DFT results

BaCu2 (P6/mmm) / DFT (r2SCAN) / volume of the conventional unit cell: 73.69 Å³ / number of formula units Z: 1
CoCuNi2Rh4 (P4mm) / DFT (r2SCAN) (remark: doubtful) / volume of the unit cell (Z = 1): 100.9 Å³